crystal & symmetry & case & theory & remark & result \\
\hline
Nb3TeI7 & P3m1 & -0.8% uniaxial strain along [11-20] & rev-vdW-DF2 & - & energy relative to the unstrained cell 0.577 meV/atom; uniaxial stress, positive in tension -0.658 GPa \\
AgCu2PS4 & #31 & uniaxial [010] strain of +0.8% & DFT (PBEsol) & - & energy relative to the unstrained cell 0.280 meV/atom; uniaxial stress, positive in tension 0.633 GPa \\
Al3N2As & I-4m2 & +1.5% biaxial strain in the (001) plane, other dimensions held & PET-OMAD-S (machine-learned potential) & - & energy relative to the unstrained cell 5.466 meV/atom; mean in-plane stress, positive in tension 4.131 GPa \\
ordered Rb2Se0.5Te0.5 & #166 & (11-20) in-plane biaxial strain of -3.6% & r²SCAN+D4 & - & energy relative to the unstrained cell 8.786 meV/atom; mean in-plane stress, positive in tension -0.853 GPa \\
Sr4SbTe2Cl & #139 & (100) in-plane biaxial strain of -1.2% & SevenNet-0+D3(BJ) (machine-learned potential) & - & energy relative to the unstrained cell 2.480 meV/atom; mean in-plane stress, positive in tension -0.973 GPa \\
perovskite-type Mn4C & - & uniaxial [001] strain of +2.4% & SevenNet-l3i5 (machine-learned potential) & - & energy relative to the unstrained cell 5.698 meV/atom; uniaxial stress, positive in tension 6.668 GPa \\
tetragonal YSi2 & - & uniaxial [100] strain of -3% & PET-OMat-S (machine-learned potential) & - & energy relative to the unstrained cell 2.742 meV/atom; uniaxial stress, positive in tension -1.818 GPa \\
L12 Mn3Ge & - & uniaxial [001] strain of -2.4% & HSE06 hybrid DFT & doubtful & energy relative to the unstrained cell 2.462 meV/atom; uniaxial stress, positive in tension -1.942 GPa \\
γ-Si3N4 & - & +2.4% strain along [001], no Poisson relaxation & DFT-LDA & - & energy relative to the unstrained cell 7.300 meV/atom; uniaxial stress, positive in tension 12.57 GPa \\
Cs2SnCl2I2 & #139 & (100) plane strained biaxially by +1.6%, remaining dimensions unchanged & DFT-LDA & - & energy relative to the unstrained cell 2.813 meV/atom; mean in-plane stress, positive in tension 0.694 GPa \\
InGa2Al3As4Sb2 & #8 & +3% strain along [100], no Poisson relaxation & r2SCAN meta-GGA & - & energy relative to the unstrained cell 8.327 meV/atom; uniaxial stress, positive in tension 3.368 GPa \\
In4N2PSb & #156 & (0001) in-plane biaxial strain of -2% & HSE06 hybrid DFT & doubtful & energy relative to the unstrained cell 7.390 meV/atom \\